W2SeTe3 [Pm] by r2SCAN+D3(BJ) => shortest distance from W to its first shell of neighbours 2.516 Å, longest distance from W to its first shell of neighbours 2.843 Å